Computed values

r2SCAN predicts that calcite (calcium carbonate) has a volume of the unit cell (hexagonal axes, 30 atoms) of 370.3 Å³.
r2SCAN+D3(BJ) gives gallium oxide bromide (Pmmn) a cell volume V of 105.6 Å³ and a number of formula units Z of 2.
BEEF-vdW predicts that Ni$_{2}$SrBaSi$_{2}$ (Imma) has a cell volume of 609.2 Å³, a number of formula units Z of 4 and a volume per atom of 25.39 Å³.
r2SCAN+rVV10 gives UNaBr$_{4}$ (C2/m) a volume of the conventional unit cell (Z = 2) of 400.4 Å³.
PET-OMat-S (machine-learned potential) predicts that Y2InGa3N6 (P31m) has a conventional cell volume of 176.5 Å³ and a number of atoms in the cell of 12.
r2SCAN+SOC gives Ga$_{2}$NbTi$_{3}$N$_{2}$ (P3m1) a volume of the conventional unit cell of 105.4 Å³ and a number of atoms in the cell of 8.
LDA predicts that GaAuScLi (F-43m) has a unit cell volume of 247.5 Å³ and a number of atoms in the cell of 16.
LDA predicts that HfGeSi$_{4}$N$_{8}$ (R3m) has a unit-cell volume (hexagonal axes, Z = 3) of 389.4 Å³ and a volume per atom of 9.272 Å³.